Computed values

Crystal & Symmetry & Case & Theory & Superconducting T$_{c}$ within the isotropic approximation to Eliashberg theory [K] \\
\hline
yttrium zirconium nitride YZr$_{2}$N$_{3}$ & P-3m1, #164 & spin-orbit: if heavy & isotropic Eliashberg theory in r2SCAN & 6.2 \\
zirconium arsenide ZrAs & Fm-3m, #225 & - & isotropic Eliashberg theory in PBEsol & 5.1 \\